{"formula": "IrCoYb2O6", "sg": "C2/m", "xc": "hybrid DFT (HSE06)", "calculated band-gap energy [eV]": 0.61}
{"formula": "InPt2Sc", "case": "thin (110)-oriented layer, thickness: approx. 9 Å", "xc": "DFT-PBEsol", "remark": "doubtful", "WF [eV]": 4.17}
{"formula": "CsRb2AsS4", "sg": "I-42m", "xc": "r2SCAN+rVV10 shifted to the HSE06 gap", "index of refraction at 589 nm for light polarized perpendicular to the c-axis": 1.92, "index of refraction along c at a wavelength of 589 nm": 1.90}
{"formula": "BP (110) deposited on GaBO3 (10-11)", "xc": "r2SCAN+rVV10", "ideal work of separation (W_sep) [J/m2]": 1.24, "minimum distance across the interface d_min [Å]": 1.46, "interfacial dipole [eV]": 0.83}
{"formula": "KGdW2O8", "sg": "C2/c", "case": "at 600 K", "xc": "DFT (r2SCAN)", "3rd-order/2nd-order force ratio in percent for thermal displacements with classical statistics": 20, "percent 4-phonon contribution to τ⁻¹ of heat-carrying phonons": 16, "tunnelling contribution as a percentage of thermal conductivity": 33}
{"formula": "CaPd4Si2", "sg": "P42/mnm", "xc": "r2SCAN+DMFT at 600 K with a fixed double counting, paramagnetic", "gap in the paramagnetic DMFT spectral function [eV]": 0.0, "DMFT mass enhancement": 1.00, "DMFT-calculated electronic heat capacity coefficient per f.u. [mJ/(mol K²)]": 7.3, "highest DMFT-calculated instantaneous local moment along the quantization axis [μB]": 0.67, "largest long-lived local moment along one axis in paramagnetic DMFT [μB]": 0.00}
{"formula": "Er2MgGe2", "sg": "P4/mbm", "xc": "hybrid DFT (HSE06)", "Seebeck coefficient at zero doping and 300 K with 1/τ(E) ∝ DOS(E) [μV/K]": 4, "Seebeck coefficient at zero doping and 600 K with 1/τ(E) ∝ DOS(E) [μV/K]": 5, "Seebeck coefficient at zero doping and 900 K with 1/τ(E) ∝ DOS(E) [μV/K]": 5}
{"formula": "titanium trisulphide", "sg": "Cmcm", "xc": "r2SCAN + spin-orbit coupling", "remark": "The undoped crystal's own electrons and holes change the coefficient by 10 μV/K or more up to 10¹⁹ per cm³ at 600 K and up to 10¹⁹ at 900 K, and the second set's often at heavier doping and lower temperature too. Those values hang on the gap, and on giving electrons and holes the same relaxation time. r2SCAN usually makes a gap too narrow. HSE06 gives these bands a gap of 1.00 eV", "intrinsic a-axis thermopower at 300 K [μV/K]": 499, "intrinsic a-axis thermopower at 600 K [μV/K]": 302, "intrinsic a-axis thermopower at 900 K [μV/K]": 225, "Seebeck tensor component Sbb at 300 K without doping [μV/K]": -22, "Seebeck tensor component Sbb at 600 K without doping [μV/K]": -34, "Seebeck tensor component Sbb at 900 K without doping [μV/K]": -43}
{"formula": "(1 1 0)-oriented CrB-type PtZr surface", "xc": "DFT (r2SCAN)", "WF [eV]": 4.34}
{"formula": "Ba6Pd2O", "sg": "C2/c", "xc": "DFT (r2SCAN)", "calculated band-gap energy [eV]": 0.00}
{"formula": "cubic spinel zinc aluminum sulfide", "case": "Zn-site vacancy, growth conditions most conducive to defect formation", "xc": "r2SCAN with HSE06 band edges", "formation energy (EF = Eg/2) [eV]": 0.56}
{"formula": "α-quartz silicon(IV) oxide", "case": "migration of the Ge interstitial, doubly positive", "xc": "DFT (r2SCAN)", "remark": "this method missed its lab check", "energy barrier to migration along [0 0 1] [eV]": 0.17}
{"formula": "a-Al0.5N0.5", "case": "holes trapped by the film itself", "xc": "hybrid DFT (HSE06)", "remark": "this method failed its lab check in oxides; a learned potential made the glass", "standard deviation of the (+2/+1) charge transition level above the VBM across sites [eV]": 0.58, "standard deviation of the (+1/0) charge transition level above the VBM across sites [eV]": 0.09, "standard deviation of the (+2/0) charge transition level above the VBM across sites [eV]": 0.31}
{"formula": "FrAg2CuSe2", "sg": "C2/m", "xc": "DD-RSH-CAM", "calculated band-gap energy [eV]": 3.65}
{"formula": "Ir5Sc2B2P", "sg": "P4/mbm", "case": "193Ir Mössbauer effect", "xc": "DFT (r2SCAN)", "average isomer shift relative to Ir metal [mm/s]": -0.16}
{"formula": "Fe6MnCr", "sg": "R-3m", "xc": "DFT (r2SCAN)", "remark": "metallic, and in good metals electrons carry most of the heat", "ΘD [K]": 419, "minimum lattice thermal conductivity κ_min [W/m-K]": 1.2}
{"formula": "Ga12Zn5O2N14", "sg": "Pnnm", "xc": "hybrid DFT (HSE06)", "calculated lowest direct bandgap [eV]": 1.94}
{"formula": "ZnCuY2As2O2", "sg": "P-4m2", "case": "(110) plane strained biaxially by +1.6%", "xc": "DFT (LDA)", "near-Fermi-level density of states (DOS, window half-width ≈ 0.2 eV) [states/eV per atom]": 0.184, "E_strain [meV atom⁻¹]": 4.131, "average of the two in-plane principal stresses (tension taken as positive) [GPa]": 2.543}
{"formula": "Au5Rh3Ti4", "sg": "C2/m", "xc": "PET-OMat-S (machine-learned potential)", "volume per atom [Å3/atom]": 16.1}
{"formula": "AuZn2AlTe4", "sg": "I-42m", "xc": "HISS", "CBM effective mass [m_e]": 0.12}
{"formula": "Nowotny–Juza lithium zinc phosphide", "xc": "GW (G₀W₀@r2SCAN)", "calculated lowest direct bandgap [eV]": 2.65, "renormalisation factor Z at the valence-band maximum": 0.77, "quasiparticle weight at the conduction band minimum": 0.80, "calculated fundamental gap including spin–orbit effects [eV]": 2.07, "calculated direct band gap with SOC [eV]": 2.63, "observed": "band gap = 2.04 eV (direct)"}
{"formula": "BiSiTe3", "sg": "P-31m", "case": "H interstitial", "xc": "hybrid DFT (HSE06)", "E(1+/1-) - E_VBM [eV]": 0.42, "E_CBM - E(1+/1-) [eV]": 0.75}
{"formula": "NaIn(CO3)2", "sg": "R-3", "xc": "DFT (r2SCAN)", "closest C–O contact distance [Å]": 1.28, "closest In–O contact distance [Å]": 2.16, "closest Na–O contact distance [Å]": 2.38}
{"formula": "tetragonal GeO2 (110)/cubic CdSe (110) heterojunction", "xc": "r2SCAN+rVV10 with HSE06 band edges", "VBO (GeO2 − CdSe) [eV]": -2.13, "CBO (GeO2 − CdSe) [eV]": 0.23}